First-principles data

Al₂CTe in I4̄2d, no. 122, (Al_Te + Te_Al) defect complex, charge: 0 by r2SCAN => swap energy ΔE_swap for two nearby atoms 5.72 eV
CuMoO4-III in P-1, Cu and Mo on each other's sites, charge: 0 by r2SCAN => swap energy ΔE_swap for two nearby atoms 2.98 eV
In₃Te₄ (indium telluride) in R3̄m, no. 166, (In_Te + Te_In) defect complex, charge: 0 by r²SCAN+rVV10 => swap energy ΔE_swap for two nearby atoms 1.77 eV
In₂AlAs₃ (indium aluminum arsenide) in I4̄m2, no. 119, (Al_In + In_Al) defect complex, charge: 0 by r²SCAN+rVV10 => swap energy ΔE_swap for two nearby atoms -0.09 eV